{"compound": "trigonal Ca6 Ir1 Pt1", "space_group": "P-31c", "method": "r2SCAN", "shear modulus G [GPa]": 14.5, "Young's modulus [GPa]": 36.9, "Poisson's ratio": 0.27, "density ρ [g/cm3]": 3.83, "inverse volume compressibility [GPa]": 26.5, "AU": 0.10}
{"compound": "tetragonal Ga3 K1", "space_group": "I-4m2", "method": "r2SCAN", "shear modulus G [GPa]": 25.1, "Young's modulus [GPa]": 62.2, "Poisson's ratio": 0.24, "density ρ [g/cm3]": 4.33, "inverse volume compressibility [GPa]": 39.3, "AU": 1.2}